Calculated properties

Formula; Space group; System; Method; Result
monoclinic C₂H₅NO₂; P2₁; at 4 GPa; revM06; calculated electronic band gap 9.08 eV
tetragonal Ta₃Nb₄ intermetallic; I4/mmm; -; r2SCAN; "interband ε2 at 3 eV 19; interband ε2 at 5 eV 23"